compound; symmetry; case; method; remark; result
rhombohedral Mg₃OsO₆; R-3; -; DFT (r2SCAN); -; E_f -2.2 eV atom⁻¹
orthorhombic CsNaPbO₃; Cmcm; -; DFT (r2SCAN); -; "nearest-neighbour Pb–O distance 2.03 Å; nearest-neighbour Na–O distance 2.29 Å; nearest-neighbour Cs–O distance 3.05 Å"
cubic Mn₃Ni₂Si; Fd-3m; -; DFT (r2SCAN); -; "log-log slope of magnetic moment versus volume 0.62; bulk modulus 135 GPa"
tetragonal Fe₂NiAu; P4/mmm; -; DFT (r2SCAN); -; B_0 179 GPa
Ag6TaF12; R-3; -; DFT (r2SCAN); -; magnetic moment 0.1 Bohr magnetons per atom
hexagonal LaNi₃Cu₂; P6/mmm; +2.4% biaxial strain parallel to (0001); hybrid DFT (HSE06); -; lowest optical-branch frequency at the BZ center (negative for an imaginary mode) 41.27 cm⁻¹
monoclinic Tm₄O₄(BO₃)Cl; P2₁/c; nitrogen at the oxygen position (NO), 4e site (0.27, 0.11, 0.96); DD-RSH-CAM; 4f levels left out; "trap level E_t − E_v (0/-) 3.61 eV; trap depth E_c − E_t (0/-) 4.46 eV"
triclinic Cs₂Mg₂CoSb₃O₁₂; P-1; -; hybrid DFT (HSE06); -; calculated minimum direct band gap 3.98 eV
antiperovskite Ca₃SnO; Pm-3m; +1.5% (111) biaxial strain, out-of-plane dimension fixed; CHGNet 0.3.0 (machine-learned potential); -; lowest optical-branch frequency at the BZ center (negative for an imaginary mode) -162.8 cm⁻¹
tetragonal HfNi₄P₂; P4₂/mnm; -; DFT (r2SCAN); -; "intensity reflection coefficient at 450 nm 42 %; intensity reflection coefficient at 550 nm 41 %; intensity reflection coefficient at 633 nm 49 %; intensity reflection coefficient at 650 nm 51 %"
monoclinic ordered In₀.₅Al₀.₅Se; C2/c; holes; HSE06 with spin–orbit coupling; -; "thermopower at 600 K for a doping level of 1e+18 cm⁻³ 515 uV/K; thermopower at 600 K for a doping level of 1e+19 cm⁻³ 341 uV/K; thermopower at 600 K for a doping level of 1e+20 cm⁻³ 161 uV/K; thermopower at 600 K for a doping level of 1e+21 cm⁻³ 58 uV/K"
tetragonal MgAu₄Al₃; I4/mmm; -; DFT (r2SCAN); -; "electron occupation of the 5d subshell per gold atom 9.6; DOS-weighted average of E − E_F over occupied Au 5d states -5.90 eV; electron occupation of the 3p subshell per aluminum atom 2.6; DOS-weighted average of E − E_F over occupied Al 3p states -4.83 eV"
Y2AgP2O; C2/m; -; DFT (r2SCAN); -; "elastic stiffness constant C44 48.9 GPa; elastic stiffness constant C55 40.1 GPa; elastic stiffness constant C66 27.3 GPa; elastic stiffness constant C15 3.4 GPa; elastic stiffness constant C25 2.6 GPa; elastic stiffness constant C35 -3.0 GPa"
trigonal CaSiTeO₆; P312; -; DFT (r2SCAN); -; "rms thermal displacement of O atoms parallel to c at 298 K 0.080 Å; rms displacement of O perpendicular to c at 298 K 0.071 Å"
orthorhombic calcium manganite (011) surface; Pnma; -; DFT (r2SCAN); -; E_surf 1.5 J/m²
LiAsO3; C2/c; -; hybrid DFT (HSE06); -; "calculated minimum direct band gap 5.45 eV; calculated electronic band gap E_g with SOC included 5.31 eV"